Compound & Symmetry & System & Theory & Result \\
\hline
HfFe2P2 & P-3m1 & - & r²SCAN & real part of the dielectric function at 633 nm 1.1; Im(ε) at 633 nm 15 \\
Lu2GeI2 & R-3m & - & G0W0 with spin-orbit coupling & calculated E_g 0.76 eV \\
Y2GeO5 & C2/c & p-type carriers & r2SCAN + SOC & Seebeck coefficient S at T = 900 K and doping concentration 1e+18 cm⁻³ 769 μV K⁻¹; Seebeck coefficient S at T = 900 K and doping concentration 1e+19 cm⁻³ 571 μV K⁻¹; Seebeck coefficient S at T = 900 K and doping concentration 1e+20 cm⁻³ 372 μV K⁻¹; Seebeck coefficient S at T = 900 K and doping concentration 1e+21 cm⁻³ 171 μV K⁻¹ \\
LaPdAs & F-43m & - & PET-OMat-S (machine-learned potential) & lowest zone-center optical phonon frequency (negative if imaginary) 95.74 cm-1 \\